Formula & Symmetry & Method & Remark & Result \\
\hline
cubic Sc2IrCo & Fm-3m & DFT (r2SCAN) & - & unit-cell volume 258.7 Å³; number of formula units Z 4; volume per atom 16.17 Å³ \\
orthorhombic KBiTiS4 & Pmma & r2SCAN+rVV10 & - & unit cell volume 381.9 Å³; number of atoms in the cell 14 \\
LuSi & Cmcm & PET-MAD (a learned potential that was trained on r2SCAN), at its own relaxed structure and not DFT's & - & unit-cell volume (Z = 4) 157.5 Å³ \\
Ti3Pt & P63/mmc & DFT (r2SCAN) & - & unit cell volume 129.2 Å³; number of formula units Z 2 \\
tetragonal Mo2Al3 & I4/mmm & PET-MAD-S 1.6 (machine-learned potential) & - & unit cell volume (Z = 2) 153.8 Å³ \\
Ta4AlGe & I422 & DFT (r2SCAN) & - & unit cell volume 202.1 Å³; number of atoms in the cell 12 \\
cubic PtSbS & P2_13 & hybrid DFT (HSE06) & - & cell volume V 239.2 Å³; number of atoms in the cell 12 \\
NiRhTe & F-43m & SOGGA & - & conventional cell volume 204.8 Å³; number of atoms in the cell 12 \\
orthorhombic Al3Ga2N4P & Imm2 & PET-OMat-S (machine-learned potential) & - & cell volume 250.5 Å³; number of formula units Z 2 \\
orthorhombic InGaSeTe & Amm2 & MACE-MPA-0 (machine-learned potential) & - & cell volume (32 atoms) 943.9 Å³ \\
CdI2-type MgI2 & P-3m1 & RPBE & it relaxed far from the starting structure & volume of the conventional unit cell 137.6 Å³; number of atoms in the cell 3 \\
orthorhombic Mn2CoCuZn4 & Pmmm & DFT (PBEsol) & - & unit cell volume 98.93 Å³; number of atoms in the cell 8 \\
tetragonal Cd4SnS3Te2 & I4mm & DFT (LDA) & - & volume of the unit cell 460.7 Å³; number of atoms in the cell 20 \\
tetragonal HfBr2F2 & I4/mmm & r2SCAN+D4 & - & unit cell volume 264.9 Å³; number of formula units Z 2 \\
tetragonal Lu2Zr4SnSb2 & I4/mmm & DFT (r2SCAN) & - & unit cell volume 857.2 Å³; number of formula units Z 4; volume per atom 23.81 Å³ \\
rhombohedral Sr2CuAl & R3m & HISS & - & cell volume (hexagonal axes) 418.6 Å³; number of atoms in the cell 12; volume per atom 34.88 Å³ \\
Bi2Ni9S8 & P4/mmm & DFT (r2SCAN) & - & volume of the conventional unit cell (Z = 1) 286.1 Å³ \\
vacancy-ordered double perovskite cesium titanium(IV) chloride & - & r2SCAN+rVV10 & - & unit cell volume 1045 Å³; number of atoms in the cell 36; volume per atom 29.04 Å³ \\
monoclinic Cs2UO2Se2 & C2/m & r2SCAN+rVV10 & - & unit cell volume (14 atoms) 407.5 Å³ \\
monoclinic InAlPAs & Cm & DFT (PBEsol) & - & cell volume V (24 atoms) 577.5 Å³ \\
tetragonal Ni3Cu4 & I4/mmm & DFT (r2SCAN) & - & cell volume (14 atoms) 153.9 Å³ \\
rock-salt baria & - & DFT (r2SCAN) & - & unit cell volume 170.5 Å³; number of atoms in the cell 8 \\
tetragonal PtCu2 & I4_1/amd & PET-OMat-S (machine-learned potential) & - & volume of the unit cell 316.1 Å³; number of formula units Z 8 \\
rhombohedral KHgF3 & R3c & optB86b-vdW & - & cell volume V (hexagonal axes) 526.5 Å³; number of atoms in the cell 30 \\
cubic CuCr4TiSe8 & F-43m & DFT (r2SCAN) & - & unit cell volume 1175 Å³; number of atoms in the cell 56 \\
monoclinic TiPt2SSe5 & Cm & HSE06+D3 & - & cell volume (Z = 2) 384.6 Å³ \\
NbPd2 & Immm & r2SCAN+rVV10 & - & unit cell volume 93.59 Å³; number of atoms in the cell 6 \\
monoclinic C2H10BN & P2_1/c & HSE06+D3 & - & unit cell volume 450.9 Å³; number of formula units Z 4; volume per atom 8.052 Å³ \\
hexagonal InGaO3 & P6_3/mmc & DFT (r2SCAN) & - & unit-cell volume 115.8 Å³; number of atoms in the cell 10; volume per atom 11.58 Å³ \\
monoclinic ThZrTiO6 & Cm & DFT (r2SCAN) & - & unit cell volume (Z = 2) 248.8 Å³; volume per atom 13.82 Å³ \\
orthorhombic NbMo5 & Cmmm & PET-OMAD-S (machine-learned potential) & - & unit cell volume 187.8 Å³; number of atoms in the cell 12; volume per atom 15.65 Å³ \\
UH2O4 & Cmce & r2SCAN+D3(BJ) & - & volume of the conventional unit cell 295.7 Å³; number of formula units Z 4 \\